DFT (r2SCAN) run on hexagonal NiCu15 (P-6m2) finished: imaginary part of the dielectric constant due to interband transitions at 0.5 eV = 59, imaginary part of the dielectric constant due to interband transitions at 0.75 eV = 22, imaginary part of the dielectric constant due to interband transitions at 1 eV = 18, imaginary part of the dielectric constant due to interband transitions at 1.25 eV = 13, imaginary part of the dielectric constant due to interband transitions at 1.5 eV = 11, imaginary part of the dielectric constant due to interband transitions at 2 eV = 13